Calculated properties

Within r2SCAN+U, FeMoO₄ (space group P1̄) is found to have a volume of the conventional unit cell (12 atoms) of 134.5 Å³.